Rb2PtTe2 (space group Immm, orthorhombic) / r2SCAN+rVV10 / conventional cell volume 343.3 Å³ / number of atoms in the cell 10
Ag2Cu2O2(SeO3) (space group P-1) / r2SCAN+rVV10 / unit cell volume 1028 Å³ / number of formula units Z 8 / volume per atom 12.85 Å³